Computed values

Task: estimate the anisotropic Eliashberg theory in r²SCAN result for titanium vanadium tungsten silicide (TiV9W2Si4) [P-4m2].
Answer: anisotropic Eliashberg Tc (r2SCAN) 15.0 K